Simulation summary

Compound  Symmetry  System  Functional  Result
tetragonal Fe<sub>4</sub>Ta  I4/m  -  r²SCAN with spin–orbit coupling  magnetic anisotropy constant K 4.96 MJ/m³; E<sub>MCA</sub> 0.49 meV per magnetic atom; anisotropy field 8.0 T; hardness parameter κ 1.61; theoretical maximum energy product 480 kJ/m³; total spin magnetisation (μ₀M_spin) 1.55 T
BaAsO3  R3m  -  HSE  formation energy -1.9 eV/atom
FeSi-type OsSi  P213  -  r²SCAN  average electronic dielectric constant 20.99
orthorhombic Pd<sub>6</sub>NiV<sub>2</sub>  Fmmm  -  r²SCAN  cell volume per atom 14 Å^3/atom
trigonal Nb<sub>3</sub>SeBr<sub>7</sub>  P3m1  -  r²SCAN+rVV10  phonon free energy at 50 K 29 meV/atom; phonon free energy at 100 K 24 meV/atom; phonon free energy at 200 K 4 meV/atom; phonon free energy at 298 K -28 meV/atom; phonon free energy at 600 K -168 meV/atom; phonon free energy at 1000 K -413 meV/atom
trigonal TiFe<sub>2</sub>Ag<sub>2</sub>Se<sub>6</sub>  P-31m  -  r²SCAN  density of states within about 0.4 eV of the Fermi energy 0.726 states/eV per atom; spin polarisation near the Fermi level -14.62 %; largest local spin magnetic moment μ<sub>spin</sub> 2.674 Bohr magnetons
cubic Rh<sub>2</sub>Nb  Fd-3m  at the lattice parameters of NbCo<sub>2</sub>  HSE12  density of states within about 0.2 eV of the Fermi energy 0.737 states/eV per atom; G<sub>VRH</sub> 201.0 GPa; Young's modulus (Voigt–Reuss–Hill average) 546.0 GPa; elastic constant C<sub>11</sub> 843.5 GPa; elastic constant C<sub>12</sub> 540.6 GPa; elastic constant C<sub>44</sub> 242.9 GPa
monoclinic HgAg<sub>2</sub>GeSe<sub>3</sub>Te(010) slab  Cm  slab thickness = 4.2 Å  LDA  surface ionisation energy 5.7 eV